Computed values

## Al5Cu2Y (space group Immm), pair: Al Cu
PET-MAD, in a cluster expansion on structures that the potential relaxed and DFT didn't results
remark: or higher
temperature for complete loss of chemical long-range order from an MLIP cluster expansion (CE): 4000 K